Simulation summary

With DFT-r2SCAN, we obtain for Fe4Ir15Pd (space group P4/mmm) a volume of the unit cell of 277.8 Å³, a number of atoms in the cell of 20 and a volume per atom of 13.89 Å³. With RPBE, we obtain for ordered AlP0.5Sb0.5 (space group P3m1) a volume of the unit cell (4 atoms) of 103.6 Å³. Calculations on WMoSe3Te (space group P-3m1) with rev-vdW-DF2 yield a volume of the unit cell of 260.6 Å³ and a number of atoms in the cell of 12. Calculations on AgCu3I4 (space group R3m) with DFT-r2SCAN yield a unit cell volume (hexagonal axes) of 698.6 Å³ and a number of atoms in the cell of 24.